DFT results

When a neutral vacant tin site in Sn$_{3}$NiIr$_{2}$Sc$_{3}$ (P31m) (pure-element reservoirs, 27-atom supercell) is calculated with AM05 (remark: doubtful: it includes the strain energy of another functional's geometry), the formation energy is 3.1 eV.